DFT results

β′-AgZn by r2SCAN meta-GGA -> states at the Fermi level per eV per atom of its element (Ag 4d) 0.035, states at the Fermi level per eV per atom of its element (Zn 3d) 0.004
orthorhombic AgAu₁₄Ga [Amm2] by r2SCAN meta-GGA -> states at the Fermi level per eV per atom of its element (Ag 4d) 0.053, states at the Fermi level per eV per atom of its element (Au 5d) 0.10, states at the Fermi level per eV per atom of its element (Ga 4s) 0.12, states at the Fermi level per eV per atom of its element (Ga 4p) 0.51
orthorhombic Pt₂Cu₂Zn₇ [Imm2] by r2SCAN meta-GGA -> states at the Fermi level per eV per atom of its element (Pt 5d) 0.19, states at the Fermi level per eV per atom of its element (Cu 3d) 0.078, states at the Fermi level per eV per atom of its element (Zn 3d) 0.007
tetragonal La₂Rh₅C₃ [P4/mbm] by r2SCAN meta-GGA -> states at the Fermi level per eV per atom of its element (La 5d) 0.37, states at the Fermi level per eV per atom of its element (La 4f) 0.049, states at the Fermi level per eV per atom of its element (Rh 4d) 0.76, states at the Fermi level per eV per atom of its element (C 2p) 0.19